First-principles data

MgTiPdZn (F-43m) was studied in r2SCAN, where its electrons per atom (filled shells, Ti 3d) equals 3.2, its band centre from the Fermi level (filled shells, Ti 3d) equals -1.52 eV, its electrons per atom (filled shells, Pd 4d) equals 9.4, its band centre from the Fermi level (filled shells, Pd 4d) equals -3.61 eV, its electrons per atom (filled shells, Zn 3d) equals 10 and its band centre from the Fermi level (filled shells, Zn 3d) equals -7.41 eV.

Ca2Ge(PO4)2·2H2O (P-1) was studied in r2SCAN, where its electrons per atom (filled shells, P 3p) equals 1.1, its band centre from the valence band top (filled shells, P 3p) equals -5.89 eV, its electrons per atom (filled shells, O 2p) equals 5.1 and its band centre from the valence band top (filled shells, O 2p) equals -3.97 eV.

Na3Cr(PO4)2 (C2/m) was studied in r²SCAN+U, where its electrons per atom (filled shells, Cr 3d) equals 4.0, its band centre from the valence band top (filled shells, Cr 3d) equals -2.23 eV, its electrons per atom (filled shells, P 3p) equals 1.1, its band centre from the valence band top (filled shells, P 3p) equals -5.49 eV, its electrons per atom (filled shells, O 2p) equals 5.1 and its band centre from the valence band top (filled shells, O 2p) equals -3.23 eV.

Within r2SCAN, RaBi2Nb2O9 (Fmm2) is found to have an electrons per atom (filled shells, Bi 6s) of 1.7, a band centre from the valence band top (filled shells, Bi 6s) of -7.90 eV, an electrons per atom (filled shells, Bi 6p) of 1.3, a band centre from the valence band top (filled shells, Bi 6p) of -3.12 eV, an electrons per atom (filled shells, Nb 4d) of 2.6 and a band centre from the valence band top (filled shells, Nb 4d) of -3.49 eV.

MgInMoF6 (P-31c) was studied in r²SCAN+U, where its electrons per atom (filled shells, F 2p) equals 5.7 and its band centre from the valence band top (filled shells, F 2p) equals -4.71 eV.

Within r²SCAN+U, K2PuBr6 (C2/m) is found to have an electrons per atom (filled shells, K 3p) of 6.0, a band centre from the valence band top (filled shells, K 3p) of -12.18 eV, an electrons per atom (filled shells, Pu 6d) of 2.3, an electrons per atom (filled shells, Pu 5f) of 4.9, a band centre from the valence band top (filled shells, Pu 5f) of -1.61 eV and an electrons per atom (filled shells, Br 4p) of 5.4.

VCrSi4 (C2/m) was studied in r2SCAN, where its electrons per atom (filled shells, V 3d) equals 4.3, its band centre from the Fermi level (filled shells, V 3d) equals -1.83 eV, its electrons per atom (filled shells, Cr 3d) equals 5.6, its band centre from the Fermi level (filled shells, Cr 3d) equals -2.00 eV, its electrons per atom (filled shells, Si 3p) equals 2.7 and its band centre from the Fermi level (filled shells, Si 3p) equals -4.68 eV.

CuIn4SbS8 (R3m) was studied in r2SCAN, where its electrons per atom (filled shells, Cu 3d) equals 9.8, its band centre from the Fermi level (filled shells, Cu 3d) equals -1.60 eV, its electrons per atom (filled shells, In 5s) equals 0.9, its band centre from the Fermi level (filled shells, In 5s) equals -7.09 eV, its electrons per atom (filled shells, In 5p) equals 1.5 and its electrons per atom (filled shells, Sb 5s) equals 1.9.